First-principles data

- Ca$_{3}$LaSe$_{4}$ [Cmmm]: r2SCAN unit cell volume 428.1 Å³, number of formula units Z 2
- La$_{9}$Ir$_{2}$Sn$_{3}$ [P-3m1]: PET-OMat-S (machine-learned potential) unit cell volume 473.4 Å³, number of atoms in the cell 14
- FeCoPd [Imm2]: EAM (force field) unit cell volume 75.98 Å³, number of atoms in the cell 6, volume per atom 12.66 Å³
- BaSrTi$_{2}$Te$_{6}$ [P-6m2]: MACE-MPA-0 (machine-learned potential) unit cell volume 312.2 Å³, number of atoms in the cell 10
- Nb$_{3}$In [P4/mmm]: r2SCAN unit cell volume (4 atoms) 75.40 Å³
- LaAl$_{2}$Si$_{2}$ [Fmmm]: mBEEF unit cell volume 376.3 Å³, number of atoms in the cell 20, volume per atom 18.81 Å³
- In$_{2}$Ga$_{3}$AlN$_{6}$ [Cm]: PET-MAD-S 1.6 (machine-learned potential) unit cell volume 300.2 Å³, number of atoms in the cell 24
- MgSiN2 [R3m]: PET-OMAD-S (machine-learned potential) unit cell volume (hexagonal axes) 130.6 Å³, number of atoms in the cell 12
- Fe3NiN [Pm-3m]: PET-OMat-S (machine-learned potential) unit cell volume (Z = 1) 53.54 Å³
- Rb2LiGaF6 [R-3m]: r2SCAN unit cell volume (hexagonal axes) 838.2 Å³, number of atoms in the cell 60
- HfMoCAs [P3m1]: PET-OMAD-S (machine-learned potential) unit cell volume 56.34 Å³, number of formula units Z 1
- GeSiN$_{2}$O [P2$_{1}$]: SevenNet-l3i5 (machine-learned potential) unit cell volume (Z = 2) 131.4 Å³